Computed values

According to r2SCAN+rVV10, PdC10N2H10Cl2 (No. 2) has an elastic tensor component C44 of 3.7 GPa, an elastic tensor component C55 of 9.2 GPa, an elastic tensor component C66 of 8.4 GPa, an elastic tensor component C14 of -0.1 GPa, an elastic tensor component C15 of 0.8 GPa and an elastic tensor component C16 of -4.8 GPa. At the DFT (r2SCAN) level, a (001) slab of molybdenum phosphide (MoP) (No. 109) (outermost layer P, subsurface Mo) shows a work function Φ of 5.4 eV. According to r2SCAN+rVV10 shifted to the HSE06 gap, K3GaSe3 (C2/m) has an E_onset (direct absorption, α = 1/μm) of 3.45 eV, a calculated absorption onset relative to the band gap of 0.28 eV, an E_onset (direct absorption, α = 10/μm) of 3.90 eV, an α_direct at λ = 589 nm of 0.00 per μm and an ideal solar cell efficiency η (thickness L = 0.5 μm, direct absorption) of 1.4 %. According to DFT (r2SCAN), perovskite LaTmO3 (300 K) has a heat-carrier mean free path (median) of 36 nm, a median phonon group velocity (heat-carrying modes) of 2.7 km/s and a median lifetime of heat-carrying phonons of 12 ps. At the DFT (r2SCAN) level, In2MoO6 (P42/mnm) shows a calculated direct gap E_g^dir of 1.34 eV. According to r2SCAN+rVV10, selenium(IV) oxide (SeO2) (No. 57) (nonmagnetic calculation) has a bulk modulus B of 31 GPa. According to DFT (PBEsol), In4SbPBi2 (No. 82) (biaxial ε_∥ = +1%, (001) plane) has a lowest optical-branch frequency at the BZ center (negative for an imaginary mode) of 29.20 cm⁻¹. At the DFT (r2SCAN) level, Mg4Al5 (No. 194) shows an average Bader charge of Mg of 1.41 e and an average Bader charge of Al of -1.13 e. At the DFT (r2SCAN) level, Fe2P-type Pt2Ge (No. 189) shows a density of states at the Fermi energy including spin-orbit interaction of 0.20 per eV per atom. At the WC level, SrCF (No. 12) (biaxial ε_∥ = -1.5%, (001) plane) shows a strain energy E_s of 2.616 meV per atom and a mean in-plane stress σ_∥ (positive = tensile) of -1.658 GPa. At the DFT (r2SCAN) level, scandium niobate (ScNbO4) (No. 12) shows a volume of 14 Å³/atom. According to rev-vdW-DF2, Ca10MgCd (No. 139) (remark: doubtful: it includes the strain energy of another functional's geometry) has a formation energy from the elements of -0.1 eV per atom. According to DFT (r2SCAN), Sc6Ge2AsS3 (No. 12) has a DOS at the Fermi level of 0.20 per eV per atom. According to DFT (r2SCAN), Zr3Fe2Rh (No. 123) has a logarithmic volume derivative of the magnetic moment of 3.32 and a B of 132 GPa. According to r2SCAN+rVV10, K5NaO2Se (No. 123) has an average Bader volume of K of 22.2 Å3, an average Bader volume of Na of 14.0 Å3, an average Bader volume of O of 26.5 Å3 and an average Bader volume of Se of 48.5 Å3. According to r2SCAN+rVV10, K2MnSe2 (No. 72) has a number of 3p electrons per potassium atom in filled states of 6.0, a band center ε_3p − E_VBM of occupied K states of -13.67 eV, a number of 3d electrons per manganese atom in filled states of 5.4, a band center ε_3d − E_VBM of occupied Mn states of -2.24 eV, a number of 4p electrons per selenium atom in filled states of 5.2 and a band center ε_4p − E_VBM of occupied Se states of -1.72 eV. At the MACE-MPA-0 (machine-learned potential) level, Zr4InBi (No. 65) shows a bulk modulus B of 97 GPa. At the r2SCAN+rVV10 level, chalcopyrite copper gallium selenide shows a ⟨γ⟩_Wulff of 0.601 J/m², a Wulff area ratio A_{hkl}/A_total for the dominant form of 45 %, a flatness of the equilibrium crystal shape of 1, an elongation of the Wulff shape of 1.17, a particle sphericity from the Wulff construction of 0.92 and a formation energy E_f of 5 nm NPs of -0.456 eV per atom. At the r2SCAN+rVV10 with HSE06 band edges level, Fd-3m Si(110) on P21/c SrNb2O6(010) shows a valence band lineup (Si measured from SrNb2O6) of 3.69 eV and a conduction band lineup (Si measured from SrNb2O6) of 0.30 eV. At the r2SCAN+rVV10 level, Rb2Nd2PaS6 (No. 12) shows a formation energy from the elements of -2.1 eV per atom. At the r2SCAN+rVV10 level, La4AuAsS2 (No. 10) (remark: metallic, and in good metals electrons carry most of the heat) shows a ratio of bulk to shear moduli (K/G) of 2.43, a P-wave velocity V_P of 4.16 km/s, a transverse acoustic velocity of 2.14 km/s, a Debye sound velocity v_D of 2.40 km/s, a Θ_D of 237 K and a lower limit of lattice thermal conductivity of 0.52 W/(m·K). At the DFT (r2SCAN) level, CdPb2S3 (No. 71) (at the lattice parameters of MgPb2S3) shows a mean nearest-neighbour distance of 2.778 angstrom and a Cd-site bond length averaged over the 6 nearest neighbours of 2.769 angstrom. At the DFT (r2SCAN) level, La2Ni4PdP3 (No. 115) shows a reflectance at 450 nm of 46 %, a reflectance at 550 nm of 46 %, a reflectance at 633 nm of 49 % and a reflectance at 650 nm of 50 %. According to r2SCAN+rVV10, Pm-3m RuAl(110) on Pnma AlO2H(100) (remark: this method failed a lab check: work of separation) has a work per unit area to separate the interface into two free surfaces of 0.779 J/m².